{"compound": "Rb2SiO3 (rubidium metasilicate)", "space_group": "#64", "system": "He interstitial (He_i)", "method": "r²SCAN", "change in total magnetization of the cell upon insertion of one He atom [μB]": 0.00}